DFT results

According to DFT-LDA, NiFePt2Ca4N2 (I4/mmm) (remark: another spin order may be lower) has a total magnetic moment per formula unit of 1.29 μB.